First-principles data

[rVV10] nickel diselenide in P-3m1: lowest zone-center optical phonon frequency (negative if imaginary) = 116.1 cm⁻¹
[r2SCAN+D3(BJ)] HfPt2Se8Sn in P2/m: lowest zone-center optical phonon frequency (negative if imaginary) = -62.47 cm⁻¹
[rVV10] S7Se3Sn3Ti2 in P3m1, -1.5% strain applied along the [11-20] axis: lowest zone-center optical phonon frequency (negative if imaginary) = 14.86 cm⁻¹
[r2SCAN] Li4Sb2Sr in R-3m: lowest zone-center optical phonon frequency (negative if imaginary) = 66.65 cm⁻¹
[PBEsol] Cd3Zn4Se7 in R3m, +2% biaxial strain in the (0001) plane: lowest zone-center optical phonon frequency (negative if imaginary) = 21.96 cm⁻¹
[PBEsol] AgCl3Zn in P-31m: lowest zone-center optical phonon frequency (negative if imaginary) = 33.37 cm⁻¹, average ε_∞ = 4.141, isotropically averaged refractive index n(λ → ∞) = 2.035, n_e − n_o = -0.152
[PET-OMat-S (machine-learned potential)] KLaRbTe4Y in P2/m, -1.6% (001) biaxial strain: lowest zone-center optical phonon frequency (negative if imaginary) = 43.73 cm⁻¹
[rVV10] BrHIY in P63mc, under an applied pressure of 2 GPa: lowest zone-center optical phonon frequency (negative if imaginary) = 26.27 cm⁻¹
[PBEsol] Na2ScO6Br in R-3, on the lattice of Na2ScO6I: lowest zone-center optical phonon frequency (negative if imaginary) = 76.56 cm⁻¹
[GFN1-xTB (tight binding)] Bi4Se2S in R-3m, at 1.5 GPa: lowest zone-center optical phonon frequency (negative if imaginary) = 33.65 cm⁻¹
[PBEsol] K2LiAlH6 in Fm-3m, at 4.5 GPa: lowest zone-center optical phonon frequency (negative if imaginary) = 176.7 cm⁻¹, average ε_∞ = 3.813, isotropically averaged refractive index n(λ → ∞) = 1.953, n_e − n_o = 0.000
[r2SCAN] CsIF6 in R-3, -2% biaxial strain in the (10-10) plane: lowest zone-center optical phonon frequency (negative if imaginary) = -84.13 cm⁻¹, average ε_∞ = 2.382, isotropically averaged refractive index n(λ → ∞) = 1.543
[PBEsol] CaGaPt in P63/mmc: lowest zone-center optical phonon frequency (negative if imaginary) = 48.18 cm⁻¹
[PET-OMAD-S (machine-learned potential)] CdPb2SnTe4 in P4mm, -2.4% (110) biaxial strain: lowest zone-center optical phonon frequency (negative if imaginary) = -29.13 cm⁻¹
[LDA] wurtzite InN in P63mc, +1.5% shear strain between [1-100] and [0001]: lowest zone-center optical phonon frequency (negative if imaginary) = 85.24 cm⁻¹
[SevenNet-0 (machine-learned potential)] ClF5Sn2 in I4mm, at the lattice parameters of Pb2ClF5: lowest zone-center optical phonon frequency (negative if imaginary) = -33.98 cm⁻¹
[r2SCAN] GeHfO7SiSn in P1, -1.2% strain applied along the [001] axis: lowest zone-center optical phonon frequency (negative if imaginary) = 68.07 cm⁻¹, average ε_∞ = 3.970, isotropically averaged refractive index n(λ → ∞) = 1.992
[HSE06] BeHPSr in P3m1, at the lattice parameters of CaBePH: lowest zone-center optical phonon frequency (negative if imaginary) = 229.1 cm⁻¹
[HSE06] LiLu2RuO6 in P21/c, -2.4% uniaxial strain along [010], other dimensions held: lowest zone-center optical phonon frequency (negative if imaginary) = 60.10 cm⁻¹
[PET-OMat-S (machine-learned potential)] AgAuIn in P4/nmm: lowest zone-center optical phonon frequency (negative if imaginary) = 31.60 cm⁻¹
[PBEsol] Mn3TiV2 in P4/mmm: lowest zone-center optical phonon frequency (negative if imaginary) = 120.1 cm⁻¹
[r2SCAN] BaCu2S2 in I41/amd, -2% (001) biaxial strain: lowest zone-center optical phonon frequency (negative if imaginary) = 27.82 cm⁻¹, average ε_∞ = 5.498, isotropically averaged refractive index n(λ → ∞) = 2.345
[r2SCAN+D3(BJ)] N2O2Pt in R-3m, under an applied pressure of 3 GPa: lowest zone-center optical phonon frequency (negative if imaginary) = 85.85 cm⁻¹
[PBEsol] hexagonal diamond elemental tin, -0.5% (0001) biaxial strain: lowest zone-center optical phonon frequency (negative if imaginary) = 26.00 cm⁻¹
[PBEsol] AlGaZr6 in P-6m2: lowest zone-center optical phonon frequency (negative if imaginary) = 83.13 cm⁻¹, 300 K lattice-scattering resistivity in the basal plane = 86.80 μΩ cm, ρ_c (phonon-limited, 300 K) = 40.74 μΩ cm, electron-phonon coupling strength λ = 0.627, electron MFP at 300 K = 6.167 nm
[PBEsol] CdMg4S5 in I-4m2: lowest zone-center optical phonon frequency (negative if imaginary) = 53.74 cm⁻¹, average ε_∞ = 4.489, κ_l,avg (300 K) = 9.942 W/m-K, lattice thermal conductivity κ_⊥ (normal to c) at 300 K = 12.36 W/m-K, directionally averaged lattice thermal conductivity at 300 K without isotope scattering = 10.26 W/m-K, isotropically averaged refractive index n(λ → ∞) = 2.119
[SevenNet-l3i5 (machine-learned potential)] Be3MgS2Se2 in R3m: lowest zone-center optical phonon frequency (negative if imaginary) = 46.04 cm⁻¹
[rVV10] MoSTe in C2/m: lowest zone-center optical phonon frequency (negative if imaginary) = -211.2 cm⁻¹
[r2SCAN] MgYIr2Ga2 in P-3m1: lowest zone-center optical phonon frequency (negative if imaginary) = 75.36 cm⁻¹
[PBEsol] HfNSbZr in P-6m2: lowest zone-center optical phonon frequency (negative if imaginary) = 74.16 cm⁻¹, 300 K lattice-scattering resistivity in the basal plane = 25.89 μΩ cm, ρ_c (phonon-limited, 300 K) = 22.65 μΩ cm, electron-phonon coupling strength λ = 0.449, electron MFP at 300 K = 6.856 nm
[r2SCAN] Al2BiPTe4 in P2/m: lowest zone-center optical phonon frequency (negative if imaginary) = -172.0 cm⁻¹
[PBEsol] Bi2O2Sr2Te3 in C2/m: lowest zone-center optical phonon frequency (negative if imaginary) = 46.23 cm⁻¹